[GGA-PBE] vacancy-ordered double perovskite Rb₂TiCl₆: cell volume V = 1071 Å³, number of formula units Z = 4
[MACE-MPA-0 (machine-learned potential)] Mo₂HfTiO₈ [Immm, orthorhombic]: cell volume V = 289.4 Å³, number of formula units Z = 2
[SevenNet-l3i5 (machine-learned potential)] DyPtBi [F-43m]: cell volume V = 306.5 Å³, number of atoms in the cell = 12
[r²SCAN] BaCe₂MnN₄ [Cmcm, orthorhombic]: cell volume V = 525.4 Å³, number of formula units Z = 4, volume per atom = 16.42 Å³
[GGA-PBEsol] Ga₂BP₃ [Imm2, orthorhombic]: cell volume V (Z = 2) = 202.3 Å³
[r²SCAN] AgCuGeSe₃ [Cc, monoclinic]: cell volume V = 564.0 Å³, number of formula units Z = 4
[GGA-PBEsol] FrK2As [Fm-3m]: cell volume V = 571.2 Å³, number of formula units Z = 4
[MACE-MPA-0 (machine-learned potential)] BeAg₂GeSe₄ [C2, monoclinic]: cell volume V = 376.9 Å³, number of atoms in the cell = 16, volume per atom = 23.56 Å³